TiRhPdZn (space group F-43m) | DFT (r2SCAN) | imaginary part of the interband dielectric function at 0.5 eV 49 | imaginary part of the interband dielectric function at 0.75 eV 35 | imaginary part of the interband dielectric function at 1 eV 24 | imaginary part of the interband dielectric function at 1.25 eV 21 | imaginary part of the interband dielectric function at 1.5 eV 19 | imaginary part of the interband dielectric function at 2 eV 18
Sr2Ir4InSn3 (space group P-4m2) | DFT (r2SCAN) | imaginary part of the interband dielectric function at 3 eV 8.7 | imaginary part of the interband dielectric function at 5 eV 4.9
CaPd (space group Cmcm) | DFT (r2SCAN) | imaginary part of the interband dielectric function at 0.5 eV 33 | imaginary part of the interband dielectric function at 0.75 eV 38 | imaginary part of the interband dielectric function at 1 eV 35 | imaginary part of the interband dielectric function at 1.25 eV 28 | imaginary part of the interband dielectric function at 1.5 eV 24 | imaginary part of the interband dielectric function at 2 eV 11
Mg2Zr2CuAgAu2 (space group P-4m2) | DFT (r2SCAN) | imaginary part of the interband dielectric function at 3 eV 7.8 | imaginary part of the interband dielectric function at 5 eV 8.3